DFT results

MACE-MPA-0 (machine-learned potential) predicts that Y2ScGa6 (space group P6/mmm) has a cell volume of 182.1 Å³, a number of atoms in the cell of 9 and a volume per atom of 20.23 Å³.
PBE predicts that Bi2Sb2Se3Te3 (space group Cm) has a cell volume of 663.8 Å³ and a number of atoms in the cell of 20.
PBEsol predicts that NbW4Mo (space group Cmm2) has a unit cell volume of 190.5 Å³ and a number of atoms in the cell of 12.
OFR2 predicts that TlBiS2 (space group R-3m) has a volume of the unit cell (hexagonal axes) of 317.9 Å³ and a number of atoms in the cell of 12.
EAM (force field) predicts that Mg3Pd4Al2 (space group P-3m1) has a unit cell volume (9 atoms) of 157.2 Å³ and a volume per atom of 17.47 Å³.
PBEsol gives Ag2ZnSiO4 (space group C2/m) a unit-cell volume (16 atoms) of 180.9 Å³.
r2SCAN gives Eu2Co4GeP3 (space group P4mm) a unit cell volume of 153.4 Å³ and a number of atoms in the cell of 10.
r2SCAN predicts that BaTb2O4 (space group C2/m) has a conventional cell volume of 2227 Å³ and a number of atoms in the cell of 140.
r2SCAN predicts that EuCl2F (space group C2/c) has a unit cell volume of 350.1 Å³ and a number of formula units Z of 4.
PBEsol predicts that InGa6Sb7 (space group R3) has a cell volume (hexagonal axes, 42 atoms) of 1235 Å³ and a volume per atom of 29.40 Å³.
SevenNet-0 (machine-learned potential) gives TaRhRu2 (space group P4/mmm) a unit-cell volume of 59.49 Å³ and a number of formula units Z of 1.
HSE06 predicts that Mo6RuNi (space group Pm-3) has a volume of the unit cell of 116.7 Å³, a number of atoms in the cell of 8 and a volume per atom of 14.59 Å³.
rev-vdW-DF2 predicts that Sn2Ge2SeTe3 (space group Pm) has a cell volume (8 atoms) of 232.9 Å³.
rSCAN gives SrPt3Si2 (space group P6/mmm) a volume of the conventional unit cell of 106.7 Å³ and a number of atoms in the cell of 6.
r²SCANh predicts that defect chalcopyrite CdGa2Te4 (space group I-4) has a unit-cell volume (14 atoms) of 457.5 Å³.
PBEsol gives Pb3O4 (space group Pbam) a unit cell volume of 232.6 Å³ and a number of formula units Z of 2.